First-principles data

Crystal	Symmetry	Method	Remark	Result
KBa2NpO5	Immm	r²SCAN+U	-	magnetic moment 0.00 Bohr magnetons per atom
Al2SrBa2P4	C2/m, monoclinic	r²SCAN+rVV10	without LO-TO splitting	highest optical phonon frequency at Γ 443 1/cm